Formula & Symmetry & Functional & Result \\
\hline
ordered HgS₀.₅Te₀.₅ & No. 156 & Stillinger-Weber (force field) & cell volume 116.0 Å³; number of atoms in the cell 4; volume per atom 29.00 Å³ \\
BiV₃O₆ & No. 19 & r²SCAN+U+rVV10 & cell volume (80 atoms) 904.8 Å³ \\